1. IrSr₄ (Fdd2, No. 43): r²SCAN B0 17 GPa
2. Nb₈Cu₂O₂₁ (C2/m, No. 12): r²SCAN B0 225 GPa